| compound | symmetry | method | result |
|---|---|---|---|
| CsCl-type sodium fluoride | - | r²SCAN | conventional cell volume 21.80 Å³; number of formula units Z 1 |
| Co7Pd3 | P3m1, No. 156 | EAM (force field) | conventional cell volume 124.2 Å³; number of atoms in the cell 10 |
| Cu2STe3V | Cm, No. 8 | rVV10 | conventional cell volume (Z = 2) 372.1 Å³; volume per atom 26.58 Å³ |
| L12 CuPd3 | - | PBE | conventional cell volume 58.18 Å³; number of atoms in the cell 4 |
| SrHPO4 (strontium monohydrogen phosphate) | P212121, No. 19 | HSE06 | conventional cell volume (Z = 4) 355.3 Å³ |
| AsBiPd5 | P4/mmm, No. 123 | r²SCAN | conventional cell volume 119.4 Å³; number of formula units Z 1 |
| MgBe2ZnS4 | P-42m | PBEsol | conventional cell volume 138.4 Å³; number of formula units Z 1; volume per atom 17.30 Å³ |
| Ag5Mg4Sr | P4/mmm, No. 123 | N12 | conventional cell volume 199.9 Å³; number of formula units Z 1 |
| FeHo6Sb2 | P-62m, No. 189 | r²SCAN | conventional cell volume (9 atoms) 239.0 Å³; volume per atom 26.55 Å³ |
| LiNbS2 | R3m, No. 160 | r²SCAN+rVV10 | conventional cell volume (hexagonal axes) 188.2 Å³; number of atoms in the cell 12 |
| As2BaMnO2SrZn2 | I4mm, No. 107 | PBEsol | conventional cell volume 320.3 Å³; number of atoms in the cell 18 |
| ZrTiO4 (zirconium titanate) | I41/amd, No. 141 | r²SCAN | conventional cell volume (24 atoms) 295.4 Å³ |
| Mo2NZn | P63/mmc, No. 194 | PET-OMat-S (machine-learned potential) | conventional cell volume 102.4 Å³; number of formula units Z 2 |
| GaPrZn | P-6m2, No. 187 | r²SCAN | conventional cell volume (6 atoms) 132.8 Å³ |
| Co2Sb2Sr | I4/mmm, No. 139 | r²SCAN | conventional cell volume (Z = 2) 211.6 Å³ |
| TaHfSi2P2 | P4mm | PET-OMAD-S (machine-learned potential) | conventional cell volume 93.21 Å³; number of atoms in the cell 6 |
| ZrNb2C2 | R-3m | r²SCAN | conventional cell volume (hexagonal axes) 411.6 Å³; number of formula units Z 6 |
| RbNaMn2N4 | R3 | r²SCAN | conventional cell volume (hexagonal axes, 24 atoms) 354.2 Å³ |
| GaIn3Sb4 | R3m, No. 160 | PBEsol | conventional cell volume (hexagonal axes) 795.3 Å³; number of atoms in the cell 24 |
| Pb3HfSn2S9 | Cmmm | r²SCAN | conventional cell volume (Z = 2) 755.5 Å³ |
| AlAsGa6Sb6 | Imm2, No. 44 | r²SCAN | conventional cell volume (Z = 2) 782.5 Å³; volume per atom 27.95 Å³ |
| Sn2Si2CGe3 | Amm2 | HSE06 | conventional cell volume 343.4 Å³; number of atoms in the cell 16; volume per atom 21.46 Å³ |
| Ag2AsCuS4 | Fmm2, No. 42 | r²SCAN | conventional cell volume (Z = 4) 669.4 Å³ |
| Ge2SiSn | Cm, No. 8 | PBE | conventional cell volume (8 atoms) 206.4 Å³; volume per atom 25.79 Å³ |
| Hf3TaBi2As2 | P3m1 | HSE06 | conventional cell volume (Z = 1) 174.2 Å³ |
| Ca2P2PdZn | P-6m2, No. 187 | r²SCAN | conventional cell volume (6 atoms) 120.6 Å³ |
| BO3Sb | P213, No. 198 | PBE | conventional cell volume 516.0 Å³; number of formula units Z 4 |
| Ge2Se3 | R-3m, No. 166 | r²SCAN+rVV10 | conventional cell volume (hexagonal axes) 331.9 Å³; number of atoms in the cell 15 |
| LaBS3 | C2/m | r²SCAN | conventional cell volume (20 atoms) 393.3 Å³ |
| MgSe2Zn | I-42d, No. 122 | SevenNet-0 (machine-learned potential) | conventional cell volume (16 atoms) 404.6 Å³; volume per atom 25.29 Å³ |
| A15 vanadium-gallium | - | HSE06 | conventional cell volume 106.2 Å³; number of formula units Z 2; volume per atom 13.28 Å³ |
| Li2Ni2Si | R-3m, No. 166 | r²SCAN | conventional cell volume (hexagonal axes) 168.0 Å³; number of formula units Z 3 |